Calculated properties

- P63/mmc Ru(0001) on Pbam Bi2Al4O9(010): r2SCAN+rVV10 with HSE06 band edges (remark: this method failed a lab check: a barrier's change between two metals on one substrate) n-type barrier height 0.757 eV, p-type barrier height 3.10 eV
- ordered CoSi₀.₇₅Ge₀.₂₅ [#8]: r2SCAN meta-GGA calculated E_gap 0.00 eV
- TaFeCoZn [#216]: r2SCAN + spin-orbit coupling anisotropy constant K 1.67 MJ/m³, magnetic anisotropy energy (MAE) 0.27 meV per magnetic atom
- ordered SnTa₀.₅Nb₀.₅Se₂ [#187]: r2SCAN meta-GGA interband imaginary permittivity ε″ at 3 eV 12, interband imaginary permittivity ε″ at 5 eV 11
- SbAs₃ [#25]: r2SCAN meta-GGA As–As nearest-neighbor distance 2.51 angstrom, minimum Sb–As interatomic distance 2.64 angstrom
- TiV₃Al₂C₂ [#156]: r2SCAN meta-GGA K0 175 GPa
- β-Ga₂O₃, Sn hopping between interstitial positions, charge state +4: RPA+ on r2SCAN's orbitals (remark: r2SCAN's barrier changed by +0.36 eV from the smaller supercell to the larger, so it may not be converged in the cell's size; In r2SCAN a form with the displaced host atom further from the guest, or the host further rearranged, lies up to 0.5 eV below the lowest compact form; this method missed its lab check) migration barrier along [0 0 1] 1.12 eV
- P3221 SiO2(10-11) on R3m GeTe(11-20), fit 2: r2SCAN+rVV10 shortest nearest-neighbour distance across the interface 1.80 angstrom